According to HSEsol, monoclinic BaCu₂TiSe₄ (P2/c, monoclinic) has a cell volume of 415.5 Å³ and a number of atoms in the cell of 16.
At the SCAN+rVV10 level, rhombohedral AlB₃P₄ (R3m, rhombohedral) shows a volume of the conventional unit cell (hexagonal axes) of 324.8 Å³ and a number of formula units Z of 3.
At the DFT-PBE level, tetragonal TiTa₂O₃ (P4/mmm, tetragonal) shows a conventional cell volume (6 atoms) of 73.32 Å³.
At the DFT-PBEsol level, monoclinic Cs₂BaCd₂Se₄ (C2/m, monoclinic) shows a conventional cell volume of 615.2 Å³, a number of formula units Z of 2 and a volume per atom of 34.18 Å³.
According to r²SCAN+D3(BJ), monoclinic Sb (C2/m, monoclinic) has a unit cell volume of 122.5 Å³ and a number of atoms in the cell of 4.
According to r²SCAN+rVV10, trigonal BaCa₂P₂ (P3̄m1, trigonal) has a conventional cell volume of 152.7 Å³, a number of formula units Z of 1 and a volume per atom of 30.54 Å³.
At the r²SCAN+U level, rhombohedral CuNi₂SbO₆ (R3, rhombohedral) shows a cell volume V (hexagonal axes) of 308.4 Å³, a number of formula units Z of 3 and a volume per atom of 10.28 Å³.
At the SevenNet-0+D3(BJ) (machine-learned potential) level, monoclinic BaHfSiO₅ (C2/c, monoclinic) shows a unit cell volume (Z = 4) of 456.7 Å³ and a volume per atom of 14.27 Å³.
At the DFT-PBE level, Pb5C3Ge2 (R3m) shows a unit cell volume (hexagonal axes) of 673.7 Å³ and a number of atoms in the cell of 30.
At the r²SCAN+rVV10 level, monoclinic Zn₃O₂(CO₃) (P2/m, monoclinic) shows a conventional cell volume (18 atoms) of 178.2 Å³.
According to SevenNet-l3i5 (machine-learned potential), GdCu2 (Imma) has a unit cell volume of 220.2 Å³ and a number of formula units Z of 4.
At the GFN1-xTB (tight binding) level, VN (P63/mmc) shows a unit-cell volume (Z = 2) of 30.98 Å³.